DFT results

Crystal, Space group, Case, Method, Calculated band gap [eV]
orthorhombic ScInS3, "Cmc21, #36", -, HSE06 hybrid DFT, 2.67
monoclinic MoCrAs4, "Cm, #8", -, HSE06 hybrid DFT, 0.00
BiIrBr6, C2, -, HSE06 hybrid DFT, 2.56
tetragonal Sb2Al3N5, "I-4m2, #119", external pressure of 3 GPa, GGA-PBEsol, 0.00
rhombohedral Sc4SSe3Te2, "R3m, #160", -, HSE06+D3(BJ), 1.22
Li3MoCl6, P-31c, -, HSE06 hybrid DFT, 3.67
monoclinic CaY2HfSe6, "C2/m, #12", -, r2SCANh, 2.20
orthorhombic ZnSnN2, "Pna21, #33", -, evGW0, 1.39